Calculated properties

RbCrF6 [R-3, rhombohedral], start: HSE06
functional: DFT (HSE06)
band gap of the HSE06 run from which G0W0 starts: 2.96 eV

Ca2VO3 [P-3m1, trigonal]
functional: DFT (HSE06)
band gap of the HSE06 run from which G0W0 starts: 3.12 eV